Computed values

CoPdNi10 (Imm2, orthorhombic), neutral cobalt-on-nickel antisite (site 4 of 7), 36-atom supercell
functional: r²SCAN
density of states N(E) averaged over approximately E_F ± 0.4 eV: 1.272 states/eV per atom
spin polarisation of the electronic states near the Fermi level: -76.60 %
net spin magnetization integrated over the cell: 29.69 Bohr magnetons
maximum local spin moment: 2.074 Bohr magnetons

CaLa13Zr2 (Amm2, orthorhombic), short dopant–dopant distance
functional: r²SCAN
density of states N(E) averaged over approximately E_F ± 0.4 eV: 1.451 states/eV per atom